First-principles data

Crystal  Space group  System  Functional  Remark  E_bind (single F interstitial) [eV]
hexagonal Al3C5Zr3  P63/mmc  F interstitial defect  r2SCAN  sensitive to the k-mesh  1.28